{"compound": "AgBr6NaV", "space_group": "#5", "method": "r²SCAN+U+rVV10", "volume [A^3/atom]": 27.8}